First-principles data

r²SCAN + spin-orbit coupling run on K5CuTeS2 [P4/mmm] finished: valence-band spin splitting Δ_v = 0.00 meV, valence-band spin-splitting coefficient α = 0.00 eV Å, conduction-band spin splitting = 0.00 meV, SOC-induced spin-splitting parameter α (conduction band) = 0.00 eV Å
r²SCAN + spin-orbit coupling run on Sr₈Bi₄OF₂ [I4/mmm] finished: valence-band spin splitting Δ_v = 0.00 meV, valence-band spin-splitting coefficient α = 0.00 eV Å, conduction-band spin splitting = 0.00 meV, SOC-induced spin-splitting parameter α (conduction band) = 0.00 eV Å
r²SCAN + spin-orbit coupling run on RhPTe [P21/c] finished: valence-band spin splitting Δ_v = 0.00 meV, valence-band spin-splitting coefficient α = 0.00 eV Å, conduction-band spin splitting = 0.00 meV, SOC-induced spin-splitting parameter α (conduction band) = 0.00 eV Å
r²SCAN + spin-orbit coupling run on Ba3Zr2S7 [P42/mnm] finished: valence-band spin splitting Δ_v = 0.00 meV, valence-band spin-splitting coefficient α = 0.00 eV Å, conduction-band spin splitting = 0.00 meV, SOC-induced spin-splitting parameter α (conduction band) = 0.00 eV Å
r²SCAN + spin-orbit coupling run on calcium gallium rhodium oxide Ca₂GaRhO₅ [Cmc2₁] finished: valence-band spin splitting Δ_v = 11 meV, valence-band spin-splitting coefficient α = 0.10 eV Å, conduction-band spin splitting = 0.00 meV
r²SCAN + spin-orbit coupling run on zinc arsenate [P2₁/c] finished: valence-band spin splitting Δ_v = 0.00 meV, valence-band spin-splitting coefficient α = 0.00 eV Å, conduction-band spin splitting = 0.00 meV, SOC-induced spin-splitting parameter α (conduction band) = 0.00 eV Å
r²SCAN + spin-orbit coupling run on aluminum oxyfluoride [P2₁/c] finished: valence-band spin splitting Δ_v = 0.00 meV, valence-band spin-splitting coefficient α = 0.00 eV Å, conduction-band spin splitting = 0.00 meV, SOC-induced spin-splitting parameter α (conduction band) = 0.00 eV Å
r²SCAN + spin-orbit coupling run on magnesium cadmium oxide MgCd₄O₅ [I4̄] finished: valence-band spin splitting Δ_v = 0.00 meV, conduction-band spin splitting = 0.00 meV
r²SCAN + spin-orbit coupling run on lithium silver fluoride LiAgF₄ [C2/c] finished: valence-band spin splitting Δ_v = 0.00 meV, valence-band spin-splitting coefficient α = 0.00 eV Å, conduction-band spin splitting = 0.00 meV, SOC-induced spin-splitting parameter α (conduction band) = 0.00 eV Å
r²SCAN + spin-orbit coupling run on Ca₆N₃I₂Br [P3̄m1] finished: valence-band spin splitting Δ_v = 0.00 meV, valence-band spin-splitting coefficient α = 0.00 eV Å, conduction-band spin splitting = 0.00 meV, SOC-induced spin-splitting parameter α (conduction band) = 0.00 eV Å
r²SCAN + spin-orbit coupling run on strontium scandium fluoride Sr₂ScF₇ [P2₁/c] finished: valence-band spin splitting Δ_v = 0.00 meV, valence-band spin-splitting coefficient α = 0.00 eV Å, conduction-band spin splitting = 0.00 meV, SOC-induced spin-splitting parameter α (conduction band) = 0.00 eV Å
r²SCAN + spin-orbit coupling run on MgScGaS4 [Pnma] finished: valence-band spin splitting Δ_v = 0.00 meV, valence-band spin-splitting coefficient α = 0.00 eV Å, conduction-band spin splitting = 0.00 meV, SOC-induced spin-splitting parameter α (conduction band) = 0.00 eV Å